[r2SCAN] Ga5Al3SiO14 in R3: formation energy from the elements = -2.55 eV per atom
[r2SCAN+rVV10] C3H6N8 in P-1: formation energy from the elements = 0.04 eV per atom
[r2SCAN] Na9AcSi4S12 in C2: formation energy from the elements = -1.35 eV per atom
[TM] PtRuNiSi3 in Pm (remark: doubtful: it includes the strain energy of another functional's geometry): formation energy from the elements = -0.63 eV per atom
[PBEsol] Ce2TeH4 in R-3m: formation energy from the elements = -0.76 eV per atom
[PBEsol+SOC] NbTi3N4 in Pmmm (remark: doubtful: it includes the strain energy of another functional's geometry): formation energy from the elements = -1.72 eV per atom
[r2SCAN+rVV10] AgCuAs2Se4 in Fmm2: formation energy from the elements = -0.05 eV per atom
[PBEsol] Pd2CuAl3 in P4/mmm: formation energy from the elements = -0.68 eV per atom